Computed values

Calculations on C2 F9 N2 Na2 O3 S2 Sb5 (space group P-1) with r2SCAN+rVV10 yield a mean Bader charge (Na) of 0.92 e, a mean Bader charge (Sb) of 2.10 e, a mean Bader charge (C) of 0.48 e, a mean Bader charge (O) of -1.29 e, a mean Bader charge (N) of -1.46 e and a mean Bader charge (S) of 0.24 e.

Calculations on Bi1 Fe1 In2 O6 (space group R3) with r2SCAN+U yield an energy above hull of 94 meV/atom, a density of 7.57 g/cm³ and a formation energy with spin-orbit coupling of -1.595 eV/atom.

Calculations on Al2 Ga5 (space group C2/c) with r2SCAN (remark: metallic, and in good metals electrons carry most of the heat) yield a bulk over shear modulus of 5.51, a longitudinal sound speed of 3.84 km/s, a transverse sound speed of 1.47 km/s, a mean sound speed of 1.66 km/s, a Debye temperature of 189 K and a minimum lattice thermal conductivity of 0.55 W/(m K).

With r2SCAN, we obtain for an a-Si<sub>0.9</sub>Ga<sub>0.1</sub>O<sub>1.42</sub>N<sub>0.35</sub>/4H-SiC gate stack (remark: a learned potential made the glass) an insulator density of 2.592 g/cm³ and an insulator's optical permittivity of 2.548.

Calculations on MgZn2Se3 (space group Cc) with a photodiode's simulation (drift-diffusion, with HSE06's gap and AMSET on r2SCAN's bands) yield a bandwidth-efficiency product of 0.00 GHz and a quantum efficiency at 580 nm of 0.00 %.

With HSE06 + SOC, we obtain for the Al<sub>x</sub>Ga<sub>1−x</sub>As (x = 0.875)–AlAs<sub>1−x</sub>P<sub>x</sub> (x = 0.3125) heterointerface on GaAs(001) an electron barrier from the first layer into the second of -0.217 eV, a hole barrier from the first layer into the second of 0.182 eV, a calculated first layer's gap of 1.965 eV and a calculated second layer's gap of 1.930 eV.

With r2SCAN, we obtain for Au3 Ge4 Pd1 Y2 (space group P-4m2) a field gradient Vzz (Y) of 2.86 ×10²¹ V/m², a field gradient's asymmetry (Y) of 0.17 and a field gradient's asymmetry (Pd) of 0.00.

Calculations on Ti2PS2 (space group R-3m) with r2SCAN+rVV10 yield a states at the Fermi level per eV per atom of its element (Ti 3d) of 0.90, a states at the Fermi level per eV per atom of its element (P 3p) of 0.10 and a states at the Fermi level per eV per atom of its element (S 3p) of 0.20.

Calculations on the S self-interstitial (S<sub>i</sub>) in copper silver sulfide (space group Pnma) (in the growth regime where the defect forms most readily) with r2SCAN with HSE06 band edges yield a formation energy with Fermi level at valence band top (charge 0) of 1.39 eV and a formation energy with Fermi level at valence band top (charge -2) of 3.67 eV.

With r2SCAN+rVV10, we obtain for Na2 O3 Pb2 (space group C2/m) an energy above hull of 39 meV/atom, a cohesive energy of 3.81 eV/atom, a density of 6.90 g/cm³ and a formation energy with spin-orbit coupling of -1.325 eV/atom.

With r2SCAN, we obtain for Ba1 Co1 O5 Ru1 (space group P4<sub>2</sub>/mmc) a largest altermagnetic splitting of 0.57 eV, a mean altermagnetic splitting of 0.142 eV and a lead of the best altermagnetic order over the best other of 6.6 meV per magnetic atom.

Calculations on H2 O1 Sr1 V1 (space group I4/mcm) with r2SCAN yield a calculated least direct gap of 1.69 eV.